First-principles data

Cl3 H1 Tl2 (#2) by r2SCAN+rVV10 → cell volume 333.8 Å³, number of formula units Z 2
Cr1 F7 V1 (#2) by r2SCAN+U+rVV10 → cell volume 631.8 Å³, number of atoms in the cell 54, volume per atom 11.70 Å³
B1 La1 N2 (#2) by r2SCAN+rVV10 → cell volume (Z = 6) 302.6 Å³, volume per atom 12.61 Å³
F1 Li3 O4 S1 (#215) by DFT-PBEsol → cell volume (9 atoms) 90.50 Å³
Mn2O(PO4) (C2/c) by r2SCAN+U → cell volume 369.6 Å³, number of atoms in the cell 32
CuAu-I ordered In0.5Ga0.5As by PET-OMAD-S+D3(BJ) (machine-learned potential) → cell volume 98.48 Å³, number of atoms in the cell 4
Cd1 Hg2 Se1 Te2 (#119) by PET-OMAD-S (machine-learned potential) → cell volume 390.2 Å³, number of formula units Z 2
ordered Sn1.5Si1.5Pb (#156) by PBEsol+D3(BJ) → cell volume (8 atoms) 236.7 Å³, volume per atom 29.58 Å³